{"formula": "Y2S3", "sg": "No. 164", "xc": "PBEsol", "heat of formation [eV/atom]": -2.06, "lab value": "Y2S3 (P21/m): formation enthalpy = -1180 kJ/mol (298 K)"}
{"formula": "AlCuPr", "sg": "No. 189", "xc": "r2SCAN", "heat of formation [eV/atom]": -0.39}
{"formula": "AuSr2As", "sg": "No. 160", "xc": "LDA", "V/N [Å^3/atom]": 30.4}
{"formula": "Cs2Sn2O3", "sg": "I213", "xc": "r²SCAN+rVV10 shifted to the HSE06 gap", "linear absorption coefficient (direct transitions, 589 nm) [per μm]": 0.00, "maximum theoretical PV efficiency for a 0.5-micrometer-thick absorber (direct absorption only) [%]": 18.5}
{"formula": "Pd9FeHf2", "sg": "No. 123", "xc": "r2SCAN", "Hf 5d electron count per atom (filled states)": 2.7, "band center ε_5d − E_F of occupied Hf states [eV]": -3.29, "Fe 3d electron count per atom (filled states)": 6.3, "band center ε_3d − E_F of occupied Fe states [eV]": -4.19, "Pd 4d electron count per atom (filled states)": 9.3, "band center ε_4d − E_F of occupied Pd states [eV]": -3.10}
{"formula": "Cd3Nb4", "sg": "No. 139", "xc": "PET-OMat-S (machine-learned potential)", "Hill shear modulus [GPa]": 32.31, "Young's modulus (Voigt–Reuss–Hill average) [GPa]": 86.80, "single-crystal elastic constant C11 [GPa]": 137.2, "single-crystal elastic constant C12 [GPa]": 116.1, "single-crystal elastic constant C13 [GPa]": 67.38, "single-crystal elastic constant C33 [GPa]": 97.75}
{"formula": "amorphous Ga2O3-SnO2-ZnO (27.3 mol% ZnO and 24.2 mol% Ga2O3, balance SnO2)", "xc": "r²SCAN+rVV10", "remark": "a learned potential made the glass; this method failed its lab check; its conductivities tend to be low", "κ_AF at 100 K [W/m-K]": 0.452, "κ_AF at 150 K [W/m-K]": 0.604, "κ_AF at 200 K [W/m-K]": 0.709, "κ_AF at 250 K [W/m-K]": 0.782, "κ_AF at 400 K [W/m-K]": 0.896, "κ_AF at 500 K [W/m-K]": 0.931}
{"formula": "Al3Ru3NbTi", "sg": "No. 25", "xc": "r2SCAN", "density of states within about 0.2 eV of the Fermi energy [states/eV per atom]": 0.681}
{"formula": "InCuNi2", "sg": "No. 119", "xc": "PET-OMat-S (machine-learned potential)", "Hill shear modulus [GPa]": 38.26, "Young's modulus (Voigt–Reuss–Hill average) [GPa]": 105.2, "single-crystal elastic constant C11 [GPa]": 170.4, "single-crystal elastic constant C12 [GPa]": 116.7, "single-crystal elastic constant C13 [GPa]": 130.5, "single-crystal elastic constant C33 [GPa]": 160.0}
{"formula": "Cs2PdHg2Cl8", "sg": "C2/m", "xc": "SCAN+rVV10", "remark": "doubtful: it includes the strain energy of another functional's geometry", "heat of formation [eV/atom]": -1.27}
{"formula": "AlGeO3(10-10)", "sg": "No. 162", "case": "terminated by AlO2 over Ge2O2", "xc": "r2SCAN", "energy separation of unfilled surface states below the conduction-band bottom [eV]": 0.21, "tensile surface stress τ averaged over in-plane directions [N/m]": 1.6}
{"formula": "AgFrS(100)", "sg": "No. 63", "case": "10.7 Å film", "xc": "HSE12", "calculated lowest direct band-gap energy E_dir [eV]": 2.934}